Simulation summary

Hf2VCo3 [R-3m, rhombohedral]; r2SCAN; CIELAB lightness 81; a* coordinate in CIELAB color space -2; CIE 1976 b* coordinate -1; C*_ab 2
Fe2NiAuN [P4/mmm]; r2SCAN; CIELAB lightness 76; a* coordinate in CIELAB color space -1; CIE 1976 b* coordinate 4; C*_ab 4
Y2MgAl2 [Cmmm]; r2SCAN; CIELAB lightness 80; a* coordinate in CIELAB color space 3; CIE 1976 b* coordinate 10; C*_ab 10
VMnFe2 [P4/mmm, tetragonal]; r2SCAN; CIELAB lightness 81; a* coordinate in CIELAB color space -3; CIE 1976 b* coordinate 2; C*_ab 3
Sc3Nb2WC6 [C2/m]; r2SCAN; CIELAB lightness 73; a* coordinate in CIELAB color space 1; CIE 1976 b* coordinate 5; C*_ab 5
ScNi2Zn3 [P6/mmm, hexagonal]; r2SCAN; CIELAB lightness 76; a* coordinate in CIELAB color space -2; CIE 1976 b* coordinate -2; C*_ab 2
Sr2Pd6SiB [R-3m, rhombohedral]; r2SCAN; CIELAB lightness 78; a* coordinate in CIELAB color space -4; CIE 1976 b* coordinate 6; C*_ab 7
PtAgAu2 [P4/mmm]; r2SCAN; CIELAB lightness 80; a* coordinate in CIELAB color space 3; CIE 1976 b* coordinate 4; C*_ab 5